tetragonal Hg2SnS4 (I-42m)
functional: r2SCAN+rVV10
magnetic moment: 0.00 μB per formula unit

spinel Mn2CrO4 (Fd-3m)
functional: r2SCAN
remark: the magnetic order is undecided
total magnetic moment: 2.00 μB per formula unit

hexagonal VReS2Te2 (P-6m2)
functional: PBE+D3(BJ)
remark: another spin order may be lower
magnetic moment: 0.86 μB per formula unit

orthorhombic Co7Pt (Fmm2)
functional: PBEsol
net magnetic moment: 11.67 μB per formula unit